First-principles data

We ran r2SCAN meta-GGA on tetragonal iron mercury thiocyanate (HgFe(SCN)4) in I-4 and found that its S_vib at 50 K is 73 J/(mol K), its S_vib at 100 K is 158 J/(mol K), its S_vib at 200 K is 291 J/(mol K), its S_vib at 298 K is 388 J/(mol K), its S_vib at 600 K is 587 J/(mol K) and its S_vib at 1000 K is 746 J/(mol K).